formula & space group & functional & remark & result \\
\hline
hexagonal GdPtCd & No. 189 & DFT (r2SCAN) & - & conventional cell volume (Z = 3) 197.3 Å³ \\
cubic Ho$_2$TcH$_6$ & No. 225 & DFT (r2SCAN) & - & volume of the conventional unit cell (Z = 4) 351.4 Å³; volume per atom 9.760 Å³ \\
tetragonal PbHg$_2$ZnTe$_4$ & No. 82 & hybrid DFT (HSE06) & - & volume of the unit cell (16 atoms) 585.6 Å³ \\
monoclinic Zr$_3$GeO$_8$ & No. 10 & MACE-MPA-0 (machine-learned potential) & - & cell volume 149.1 Å³; number of atoms in the cell 12 \\
triclinic Bi$_6$ScNb$_3$O$_{18}$ & No. 1 & DFT (r2SCAN) & - & volume of the unit cell (Z = 1) 391.7 Å³ \\
tetragonal copper indium oxide & No. 99 & DFT-PBE & - & unit-cell volume 52.56 Å³; number of formula units Z 1 \\
orthorhombic B$_5$N$_3$As$_2$ & No. 44 & PBEsol+SOC & - & volume of the unit cell (20 atoms) 170.6 Å³ \\
V5Cu & P2/m & DFT (r2SCAN) & - & conventional cell volume 77.74 Å³; number of atoms in the cell 6 \\
Sc5AgIn4 & P4/mmm & DFT (r2SCAN) & - & volume of the conventional unit cell (10 atoms) 218.9 Å³ \\
hexagonal LuPtBe & No. 194 & DFT (r2SCAN) & - & conventional cell volume (Z = 2) 102.4 Å³; volume per atom 17.07 Å³ \\
cubic Tl$_6$AlGaPtO$_8$ & No. 216 & MACE-MPA-0 (machine-learned potential) & - & unit cell volume (Z = 4) 1155 Å³; volume per atom 16.98 Å³ \\
FeCoB2 & Pmc21 & DFT-PBEsol & - & cell volume 60.88 Å³; number of formula units Z 2; volume per atom 7.610 Å³ \\
triclinic TlCu$_2$SnF$_8$ & No. 2 & r2SCAN+U & - & unit-cell volume (24 atoms) 383.0 Å³; volume per atom 15.96 Å³ \\
tetragonal Tl$_2$HfBr$_5$Cl & No. 107 & r2SCAN+rVV10 & - & unit cell volume (Z = 2) 551.2 Å³ \\
hexagonal Na$_2$LiSb & No. 186 & DFT-PBEsol & - & unit-cell volume 206.1 Å³; number of formula units Z 2 \\
tetragonal Mn$_2$GeS$_4$ & No. 121 & DFT (r2SCAN) & doubtful: it relaxed to a cell whose proportions differ from the given one's by over 8% & unit cell volume 320.2 Å³; number of atoms in the cell 14 \\